crystal, space group, system, theory, remark, highest-frequency Γ mode without LO–TO splitting [cm-1]
Ga₂NSb, "Pmc2₁, no. 26", under an applied pressure of 2 GPa, DFT (r2SCAN), without LO-TO splitting, 578
Cs₄Mg₂SnSi, "Amm2, no. 38", -, DFT (r2SCAN), without LO-TO splitting, 356
Cs₂SnI₄Br₂, "C2/m, no. 12", -, r²SCAN+rVV10, has imaginary modes; without LO-TO splitting, 197
LuInV₂O₈, "I4̄m2, no. 119", -, DFT (r2SCAN), without LO-TO splitting, 934
ZnPb₅Se₆, "C2/m, no. 12", keeping the CdPb₅Se₆ lattice, DFT (PBEsol), without LO-TO splitting, 151
CsCl-type PrHg, -, -, DFT (r2SCAN), without LO-TO splitting, 79
Fe₃(P₂O₇)₂, "P2₁/c, no. 14", -, r²SCAN+U, without LO-TO splitting, 1245
MnSn, "P6/mmm, no. 191", -, DFT (PBEsol), without LO-TO splitting, 271
Y₂PdAg, "P4/mmm, no. 123", "biaxial ε_∥ = -1%, (110) plane", PET-OMat-S (machine-learned potential), without LO-TO splitting, 159
HgBiOS, "C2, no. 5", -, DFT (PBEsol), without LO-TO splitting, 471
BaCaZnTe3, Cmcm, -, r²SCAN+rVV10, has imaginary modes; without LO-TO splitting, 211
Ti₃Cu₄, "I4/mmm, no. 139", "biaxial ε_∥ = +1%, (001) plane", DFT (r2SCAN), without LO-TO splitting, 318
MgY₃C, "Pm3̄m, no. 221", -, SevenNet-0 (machine-learned potential), without LO-TO splitting, 337
P₂TeO₇, "P1̄, no. 2", -, r²SCAN+rVV10, without LO-TO splitting, 1201
Hf₄AuZnN₂, "P6̄m2, no. 187", -, PET-MAD-S 1.6 (machine-learned potential), without LO-TO splitting, 514
MnThSe₃, "Cmcm, no. 63", -, DFT (r2SCAN), without LO-TO splitting, 242
NbTaW, "Imma, no. 74", -, DFT (PBEsol), without LO-TO splitting, 291
Ba₂P, "I4/mmm, no. 139", -, DFT (r2SCAN), without LO-TO splitting, 222
BaSrMnO₄, "I4mm, no. 107", -, r²SCAN+U, without LO-TO splitting, 521